Calculated properties

When tetragonal AgLaY₂ in P4mm, #99 is calculated with r2SCAN, the partial DOS of La 5d states at E_F per eV and La atom is 0.99, the partial DOS of La 4f states at E_F per eV and La atom is 0.11, the partial DOS of Y 4d states at E_F per eV and Y atom is 0.90 and the partial DOS of Ag 4d states at E_F per eV and Ag atom is 0.057.
We ran r2SCAN on Au4GaGe in P4/mmm and found that its partial DOS of Au 5d states at E_F per eV and Au atom is 0.12, its partial DOS of Ga 4s states at E_F per eV and Ga atom is 0.12, its partial DOS of Ga 4p states at E_F per eV and Ga atom is 0.42, its partial DOS of Ge 4s states at E_F per eV and Ge atom is 0.11 and its partial DOS of Ge 4p states at E_F per eV and Ge atom is 0.49.
When VNi12Al3 in P4/mmm is calculated with r2SCAN, the partial DOS of V 3d states at E_F per eV and V atom is 0.35, the partial DOS of Ni 3d states at E_F per eV and Ni atom is 0.58 and the partial DOS of Al 3p states at E_F per eV and Al atom is 0.11.
When monoclinic Al₈Ga₂V in C2/m, #12 is calculated with r2SCAN, the partial DOS of V 3d states at E_F per eV and V atom is 1.01, the partial DOS of Ga 4s states at E_F per eV and Ga atom is 0.12, the partial DOS of Ga 4p states at E_F per eV and Ga atom is 0.23 and the partial DOS of Al 3p states at E_F per eV and Al atom is 0.19.
When monoclinic Au₄In₇Mg₃ in C2/m, #12 is calculated with r2SCAN, the partial DOS of Au 5d states at E_F per eV and Au atom is 0.063, the partial DOS of In 5s states at E_F per eV and In atom is 0.12 and the partial DOS of In 5p states at E_F per eV and In atom is 0.36.
When orthorhombic Cu₄Sc₂Si₄Zr in Immm, #71 is calculated with r2SCAN, the partial DOS of Sc 3d states at E_F per eV and Sc atom is 0.47, the partial DOS of Zr 4d states at E_F per eV and Zr atom is 0.88, the partial DOS of Cu 3d states at E_F per eV and Cu atom is 0.080 and the partial DOS of Si 3p states at E_F per eV and Si atom is 0.15.
When CaBi2TeO8 in Cmmm is calculated with r2SCAN, the partial DOS of Ca 3d states at E_F per eV and Ca atom is 0.014, the partial DOS of Bi 6s states at E_F per eV and Bi atom is 0.20, the partial DOS of Bi 6p states at E_F per eV and Bi atom is 0.013, the partial DOS of Te 5s states at E_F per eV and Te atom is 0.011, the partial DOS of Te 5p states at E_F per eV and Te atom is 0.026 and the partial DOS of O 2p states at E_F per eV and O atom is 0.13.
When tetragonal Hf₃Ni₁₂Sn in P4/mmm, #123 is calculated with r2SCAN, the partial DOS of Hf 5d states at E_F per eV and Hf atom is 0.049, the partial DOS of Ni 3d states at E_F per eV and Ni atom is 0.073, the partial DOS of Sn 5s states at E_F per eV and Sn atom is 0.015 and the partial DOS of Sn 5p states at E_F per eV and Sn atom is 0.22.